First-principles data

We ran DFT-HSE06 on Ga_Si at the NiSi(100)/Si(111) interface (1.3×10¹⁴ per cm²) (remark: an idealized interface; the same calculation in r2SCAN failed its lab check) and found that its shift of the electron barrier (doped less clean) is 0.08 eV.

We ran DFT-HSE06 on La2CuAsS5 (space group Ima2) and found that its volume is 21.1 Å³ per atom.

We ran r²SCAN+rVV10 on Ge2P2S6 (space group Pc) and found that its energy above hull is 19 meV/atom, its cohesive energy is 3.66 eV/atom and its density is 2.91 g/cm³.

When Sn3As2Te2S4 (space group R-3m) is calculated with r²SCAN+rVV10 (remark: has imaginary modes), the most imaginary phonon frequency is -58 cm-1.

We ran DFT-r2SCAN on Zn3Cu13 (space group P-6m2) and found that its volume is 11.8 Å³ per atom.

When AuYBaTeSe2 (space group Cmcm) is calculated with HSE06 + spin-orbit coupling, the undoped Seebeck coefficient (a, 900 K) is 64 μV/K, the undoped Seebeck coefficient (b, 900 K) is -821 μV/K and the undoped Seebeck coefficient (c, 900 K) is 461 μV/K.

When Pa-3 ZnSe2(100) on F-43m AlSb(100) is calculated with r²SCAN+rVV10, the shortest distance across is 2.47 Å and the interface dipole is -0.841 eV.

We ran DFT-r2SCAN on ordered Sb0.5P3.5Al3 (space group R3m) and found that its density of states within about 0.4 eV of the Fermi level is 0.206 states/eV per atom.

We ran DFT-r2SCAN on Gd5O10Se2Br3 (space group C2/m) and found that its log moment slope with log volume is 0.01 and its hydrostatic bulk modulus is 46.3 GPa.

When SnSSe (space group P-3m1) is calculated with HSE06+D3(BJ), the lowest optical phonon at the zone centre (negative if imaginary) is 30.72 cm⁻¹.

We ran DFT-r2SCAN on In4CoBa (space group Pmma) and found that its states at the Fermi level is 0.39 per eV per atom.

When In8IrSc2 (space group P4/mmm) is calculated with DFT-r2SCAN, the colour CIELAB (L*) is 83, the colour CIELAB (a*) is -1, the colour CIELAB (b*) is 3 and the colour CIELAB (C*) is 3.

When MgGeO3(110) with an YI3(0001) overlayer is calculated with r²SCAN+rVV10, the work of separation is 0.211 J/m², the shortest distance across is 3.05 Å and the interface dipole is -0.328 eV.

We ran DFT-PBEsol on Co8Ir (space group I4/mmm) (remark: without LO-TO splitting) and found that its highest zone-center phonon frequency is 285 cm⁻¹.

We ran DFT-r2SCAN on Cu10ScLa (space group Pmmm) and found that its interband ε2 (3 eV) is 12 and its interband ε2 (5 eV) is 6.3.

We ran vdW-DF3-opt1 on H5NCl2 (space group Imm2) and found that its calculated smallest direct gap is 5.407 eV.

When ordered Mg0.5Cd0.5Se (space group Pmc21) is calculated with r²SCAN+rVV10 and r²SCAN (remark: signs depend on the cell's orientation), the piezoelectric strain coefficient (d15) is 12.1 pC/N, the piezoelectric strain coefficient (d24) is 12.1 pC/N, the piezoelectric strain coefficient (d31) is 4.6 pC/N, the piezoelectric strain coefficient (d32) is 4.4 pC/N and the piezoelectric strain coefficient (d33) is -8.7 pC/N.

When Mo3Nb2Ti2 (space group C2/m) is calculated with DFT-r2SCAN, the interband ε2 (0.5 eV) is 114, the interband ε2 (0.75 eV) is 77, the interband ε2 (1 eV) is 55, the interband ε2 (1.25 eV) is 40, the interband ε2 (1.5 eV) is 36 and the interband ε2 (2 eV) is 27.

We ran r²SCAN+U on CrPO4 (space group Pnma) and found that its bulk modulus is 90 GPa.

When Pb_Bi in InBiSe3 (space group R3m) (in the growth that favours it most) is calculated with r²SCAN+rVV10 with HSE06 band edges, the formation energy with Fermi level at valence band top (charge 0) is 0.68 eV and the formation energy with Fermi level at valence band top (charge -1) is 0.69 eV.

We ran DFT-r2SCAN on Cu3La3Sb4 (space group I-43d) and found that its net magnetic moment is 0.00 μB per atom.

We ran DFT-r2SCAN on Ti4SiC2 (space group Cmcm) and found that its elongation of the equilibrium shape is 1.1, its flatness of the equilibrium shape is 1.017, its share of the equilibrium shape on its main form of face is 52 %, its mean surface energy of the equilibrium shape is 2.17 J/m², its formation energy of a 5 nm particle is -0.646 eV per atom and its sphericity of the equilibrium shape is 0.89.

When the Ni3Pt3Mo(0001) surface (space group P63/m) (6.4 Å film) is calculated with DFT-PBEsol, the work function is 5.42 eV.

When Li5SiN3 (space group C2/c) is calculated with DFT-r2SCAN, the volume is 8.5 Å³ per atom.